LuSbSe (I4/mmm, no. 139) | DFT (PBEsol) | unit-cell volume (12 atoms) 284.2 Å³
MnFe$_{2}$Ni$_{3}$ (Pmmm, no. 47) | DFT (PBEsol) | unit-cell volume 64.08 Å³ | number of formula units Z 1
Sn$_{2}$Ge$_{3}$SeTe$_{4}$ (Imm2, no. 44) | SevenNet-0 (machine-learned potential) | unit-cell volume (20 atoms) 588.0 Å³ | volume per atom 29.40 Å³
C2H7N5O4 (P21/c) | r2SCAN+rVV10 | unit-cell volume 616.3 Å³ | number of atoms in the cell 72
Pd$_{2}$OF$_{2}$ (C2/c, no. 15) | r2SCAN meta-GGA | unit-cell volume 288.8 Å³ | number of formula units Z 4 | volume per atom 14.44 Å³
La$_{2}$GdAl$_{3}$F$_{18}$ (Immm, no. 71) | r2SCAN meta-GGA | unit-cell volume (48 atoms) 827.5 Å³ | volume per atom 17.24 Å³
Na2CoS2 (Ibam) | HSE06 hybrid DFT | unit-cell volume 418.8 Å³ | number of atoms in the cell 20
Pt$_{8}$Cu$_{2}$ZnHg (I4/mmm, no. 139) | DFT (PBEsol) | unit-cell volume 350.6 Å³ | number of formula units Z 2 | volume per atom 14.61 Å³
Mg2CdSnO4 (P4mm) | MACE-MPA-0 (machine-learned potential) | unit-cell volume (Z = 1) 117.9 Å³
Zn6WTeN8 (Pm) | LAK | unit-cell volume (Z = 1) 206.5 Å³
Hf3ZrCN3 (R3m) | PET-OMAD-S (machine-learned potential) | unit-cell volume (hexagonal axes) 280.7 Å³ | number of atoms in the cell 24
SrCdGa (P$\bar{6}$m2, no. 187) | r2SCAN meta-GGA | unit-cell volume 80.85 Å³ | number of atoms in the cell 3
KLiSe$_{2}$ (P6$_{3}$/mmc, no. 194) | MACE-MPA-0+D3(BJ) (machine-learned potential) | unit-cell volume 201.8 Å³ | number of formula units Z 2
Ag$_{5}$Zn$_{4}$In (P4/mmm, no. 123) | r2SCAN meta-GGA | unit-cell volume 164.1 Å³ | number of formula units Z 1
L12 Pt$_{3}$Al | DFT (PBEsol) | unit-cell volume 58.09 Å³ | number of atoms in the cell 4
Li$_{4}$BeN$_{2}$ (R$\bar{3}$m, no. 166) | r2SCAN meta-GGA | unit-cell volume (hexagonal axes) 194.0 Å³ | number of atoms in the cell 21
NbWMo$_{4}$ (Cmm2, no. 35) | MACE-MPA-0 (machine-learned potential) | unit-cell volume 193.5 Å³ | number of atoms in the cell 12 | volume per atom 16.12 Å³
Li$_{2}$Fe$_{3}$F$_{8}$ (P$\bar{1}$, no. 2) | r2SCAN+U | unit-cell volume (Z = 1) 144.8 Å³
InAl$_{2}$P$_{2}$Sb (Imm2, no. 44) | r2SCAN meta-GGA | unit-cell volume 296.0 Å³ | number of atoms in the cell 12
UCrO$_{4}$ (P2$_{1}$/c, no. 14) | DFT (PBEsol) | unit-cell volume 146.0 Å³ | number of formula units Z 2 | volume per atom 12.16 Å³
strontium diazenide (I4/mmm, no. 139) | HSE12 | unit-cell volume 90.58 Å³ | number of formula units Z 2 | volume per atom 15.10 Å³
GaAlInB2N5 (Cm) | MACE-MPA-0 (machine-learned potential) | unit-cell volume (Z = 2) 191.6 Å³ | volume per atom 9.580 Å³
BaYbB2O6 (R-3) | OFR2 | unit-cell volume (hexagonal axes, 30 atoms) 410.4 Å³
zinc-blende mercuric selenide (F$\bar{4}$3m, no. 216) | MACE-MPA-0+D3(BJ) (machine-learned potential) | unit-cell volume 237.9 Å³ | number of formula units Z 4
TiSiC2 (P63mc) | SevenNet-0 (machine-learned potential) | unit-cell volume (Z = 2) 92.77 Å³ | volume per atom 11.60 Å³
Ag3Au (P63/mmc) | EAM (force field) | unit-cell volume (8 atoms) 135.5 Å³ | volume per atom 16.94 Å³
chalcopyrite silver gallium diselenide | r2SCAN meta-GGA | unit-cell volume (Z = 4) 397.9 Å³
InGa$_{2}$NAs$_{2}$ (P3m1, no. 156) | SevenNet-l3i5 (machine-learned potential) | unit-cell volume 126.5 Å³ | number of atoms in the cell 6
HgRhNiIn (F$\bar{4}$3m, no. 216) | MACE-MPA-0 (machine-learned potential) | unit-cell volume 263.9 Å³ | number of formula units Z 4 | volume per atom 16.49 Å³
Zn$_{3}$CdS$_{3}$Se (Amm2, no. 38) | r2SCAN meta-GGA | unit-cell volume 347.7 Å³ | number of formula units Z 2 | volume per atom 21.73 Å³
Ti$_{9}$C$_{8}$As$_{2}$ (P$\bar{3}$m1, no. 164) | DFT (PBEsol) | unit-cell volume 220.6 Å³ | number of formula units Z 1 | volume per atom 11.61 Å³
Mg$_{3}$In$_{5}$ (Cm, no. 8) | r2SCAN meta-GGA | unit-cell volume 778.2 Å³ | number of formula units Z 4 | volume per atom 24.32 Å³